Computed values

RhAs3 [Im-3]
functional: LDA
effective isotropic shear modulus μ: 82.3 GPa
Young's modulus (isotropic average): 206 GPa
ν_iso: 0.252
elastic stiffness coefficient c11: 259 GPa
elastic stiffness coefficient c12: 78.6 GPa
elastic stiffness coefficient c13: 78.6 GPa